Calculated properties

ordered MgS0.5Se0.25Te0.25 in P4mm by AM05 → unit cell volume 168.1 Å³, number of atoms in the cell 8